Computed values

At the HSE06+SOC level, CB electrons in Ag2CdGeS4 (I-42m) shows a Seebeck coefficient S at T = 600 K and doping concentration 1e+18 cm⁻³ of -371 μV/K, a Seebeck coefficient S at T = 600 K and doping concentration 1e+19 cm⁻³ of -185 μV/K and a Seebeck coefficient S at T = 600 K and doping concentration 1e+20 cm⁻³ of -60 μV/K.

According to r2SCAN+SOC, electrons in DyCuSn (P63mc) (remark: The undoped crystal's own electrons and holes change the coefficient by 10 μV/K or more up to 10²¹ per cm³ at 300 K, up to 10²¹ at 600 K and up to 10²¹ at 900 K, and the second set's often at heavier doping and lower temperature too. Those values hang on the overlap, and on giving electrons and holes the same relaxation time. r2SCAN can close a real gap. In the DFT code and without spin-orbit coupling, HSE06 gives these bands no gap) has a Seebeck coefficient S at T = 600 K and doping concentration 1e+18 cm⁻³ of -24 μV/K, a Seebeck coefficient S at T = 600 K and doping concentration 1e+19 cm⁻³ of -24 μV/K, a Seebeck coefficient S at T = 600 K and doping concentration 1e+20 cm⁻³ of -25 μV/K and a Seebeck coefficient S at T = 600 K and doping concentration 1e+21 cm⁻³ of -27 μV/K.

According to r2SCAN+SOC, CB electrons in zircon-type ScPO4 (I41/amd) has a Seebeck coefficient S at T = 600 K and doping concentration 1e+18 cm⁻³ of -864 μV/K, a Seebeck coefficient S at T = 600 K and doping concentration 1e+19 cm⁻³ of -666 μV/K, a Seebeck coefficient S at T = 600 K and doping concentration 1e+20 cm⁻³ of -467 μV/K and a Seebeck coefficient S at T = 600 K and doping concentration 1e+21 cm⁻³ of -267 μV/K.

According to r2SCAN+SOC, p-type transport in SrSnP (P4/nmm) (remark: The undoped crystal's own electrons and holes change the coefficient by 10 μV/K or more up to 10²¹ per cm³ at 300 K, up to 10²¹ at 600 K and up to 10²¹ at 900 K, and the second set's often at heavier doping and lower temperature too. Those values, of which some even have their sign reversed, hang on the overlap, and on giving electrons and holes the same relaxation time. r2SCAN can close a real gap. HSE06 gives these bands no gap) has a Seebeck coefficient S at T = 600 K and doping concentration 1e+18 cm⁻³ of -6 μV/K, a Seebeck coefficient S at T = 600 K and doping concentration 1e+19 cm⁻³ of -6 μV/K and a Seebeck coefficient S at T = 600 K and doping concentration 1e+21 cm⁻³ of -9 μV/K.